HSE06 gives Co1 Cu1 Mo6 [Pm-3, #200] (remark: another spin order may be lower) a total magnetic moment of 3.13 μB per formula unit. optB88-vdW predicts that CsCl-type RuGa has a magnetic moment of 0.00 μB per formula unit. r2SCAN predicts that B4 N1 Ti3 [R-3m, #166] has a total spin moment per formula unit of 0.00 μB. r2SCAN predicts that Hf3Ag4Ga4 [Immm] has a magnetic moment per formula unit of 0.00 μB. LDA+U gives Mn2 P2 S3 Se3 [Cm, #8] a net moment per formula unit of 0.00 μB. r2SCAN+rVV10 gives Cl6 Nb1 Tl2 V1 [P-3m1, #164] a total magnetic moment of 0.00 μB per formula unit. HSE06 predicts that Co2 Fe1 [P-3m1, #164] has a net moment of 6.98 μB/formula unit. r2SCAN+rVV10 predicts that C6H6Cl2FeN2S2 [C2/c, #15] has a magnetic moment of 0.00 μB per formula unit. HSE06 gives Au1 Ca2 O6 Ru1 [R3, #146] (remark: another spin order may be lower) a magnetic moment of 1.0 μB/formula unit. r2SCAN+rVV10 predicts that F2 Nb1 O4 V1 [Pna21, #33] has a net magnetic moment per f.u. of 0.00 μB. HSE06+D3 gives S1 Sb2 Te2 [R-3m, #166] a total magnetic moment per formula unit of 0.00 μB. r2SCAN gives LiAsTeO6 [P312] a magnetic moment of 0.00 μB per formula unit.